Simulation summary

Crystal  Space group  Case  measured  Functional  Result
cubic ordered Sr0.5Ca1.5Sn  Pn-3m  -  -  r2SCAN  ρ_calc 3.28 g/cc; cohesive energy 3.16 eV/atom
rhombohedral SbI3 (antimony triiodide)  R-3c  -  SbI3 (R-3): cohesive energy 1.73 eV per atom (heats of formation); SbI3 (rhombohedral, R-3): density 4.92 g/cm³ (298 K)  r²SCAN+rVV10  ρ_calc 5.21 g/cc; E_hull (compound itself excluded from the hull) 62 meV/atom; cohesive energy 2.09 eV/atom
orthorhombic BiI2Br  Immm  -  -  r²SCAN+D4  ρ_calc 5.50 g/cc; E_hull (compound itself excluded from the hull) 45 meV/atom
Sc3Pb  Pm-3m  -  -  r2SCAN  ρ_calc 6.01 g/cc; E_hull (compound itself excluded from the hull) 10 meV/atom; cohesive energy 4.11 eV/atom; density of states at the Fermi energy 0.61 per eV per atom
BaReO3  P63/mmc  -  -  r2SCAN  ρ_calc 9.08 g/cc; E_hull (compound itself excluded from the hull) 45 meV/atom; cohesive energy 5.93 eV/atom
L10 IrTa  -  -  -  PBE  ρ_calc 19.24 g/cc; E_hull (compound itself excluded from the hull) -11 meV/atom; cohesive energy 8.33 eV/atom; density of states at the Fermi energy 0.73 per eV per atom
tetragonal Os2BaAs2  I4/mmm  -  -  PBEsol  ρ_calc 10.58 g/cc; density of states at the Fermi energy 0.45 per eV per atom
hexagonal Co2TlSbO6  P-6c2  ISPIN = 1  -  r2SCAN  ρ_calc 6.09 g/cc; cohesive energy 4.44 eV/atom
tetragonal Pd2BaAs2  P4/mmm  -  -  r²SCAN+rVV10  ρ_calc 7.62 g/cc; E_hull (compound itself excluded from the hull) 12 meV/atom; cohesive energy 4.30 eV/atom; density of states at the Fermi energy 0.28 per eV per atom
hexagonal Be2ReBC  P63/mmc  ISPIN = 1  -  r2SCAN  ρ_calc 9.06 g/cc; cohesive energy 5.87 eV/atom; density of states at the Fermi energy 0.08 per eV per atom
ZrHgAs2  P-4m2  -  -  r2SCAN  ρ_calc 6.44 g/cc; E_hull (compound itself excluded from the hull) 408 meV/atom; cohesive energy 3.28 eV/atom; density of states at the Fermi energy 0.02 per eV per atom
monoclinic SiO2 (silica)  C2/m  -  SiO2 (amorphous, fused quartz): density 2200 kg/m³ (298 K); SiO2 (cristobalite): cohesive energy 1845 kJ/mol  r2SCAN  ρ_calc 1.79 g/cc; E_hull (compound itself excluded from the hull) 20 meV/atom; cohesive energy 6.45 eV/atom